Calculated properties

crystal & symmetry & theory & result \\
\hline
14H-silicon carbide & - & PET-OMAD-S (machine-learned potential) & conventional cell volume 289.8 Å³; number of formula units Z 14 \\
PbSnCs2I6 & P4/m, tetragonal & DFT (PBEsol) & conventional cell volume (Z = 1) 463.4 Å³ \\
WLi2S4 & P-42c, tetragonal & DFT (r2SCAN) & conventional cell volume 428.1 Å³; number of atoms in the cell 14; volume per atom 30.58 Å³ \\
titanium diselenide & P63mc, hexagonal & r²SCAN+D3(BJ) & conventional cell volume 133.1 Å³; number of atoms in the cell 6; volume per atom 22.19 Å³ \\
Sb2Se3S & Cm, monoclinic & SevenNet-0+D3(BJ) (machine-learned potential) & conventional cell volume 586.4 Å³; number of atoms in the cell 24; volume per atom 24.44 Å³ \\
Re2YSiC & Cmcm, orthorhombic & DFT (PBE) & conventional cell volume (Z = 4) 311.9 Å³; volume per atom 15.60 Å³ \\
PI3 & P213 & HSE06+D3 & conventional cell volume 624.6 Å³; number of formula units Z 4 \\
CuFe2S6 & P21212 & r²SCAN+rVV10 & conventional cell volume 257.9 Å³; number of atoms in the cell 18 \\